Computed values

## AgSb₅S₈ (P-1, #2)
r2SCAN+rVV10 results
cell volume V (Z = 2): 687.4 Å³